When the (11-20) surface of CuCrO2 (P63/mmc) (ending in CuCrO2 over CuCrO2) is calculated with r2SCAN+U, the atom-projected moment m of the Cr atoms closest to the surface is 2.38 μ_B.